DFT results

compound; space group; method; phonon entropy at 50 K [J/(mol K)]; phonon entropy at 100 K [J/(mol K)]; phonon entropy at 200 K [J/(mol K)]; phonon entropy at 298 K [J/(mol K)]; phonon entropy at 600 K [J/(mol K)]; phonon entropy at 1000 K [J/(mol K)]
HoPtSn; P6̄2m, no. 189; DFT (r2SCAN); 19.2; 53.4; 99.6; 128.1; 179.7; 217.8